compound; space group; case; functional; largest lasting moment of a d shell in the paramagnet [μB]; largest instantaneous moment of a d shell [μB]
AgAlTiSe4; I-4; on the lattice of AgAlSnSe4; PBEsol+DMFT; 0.032; 1.483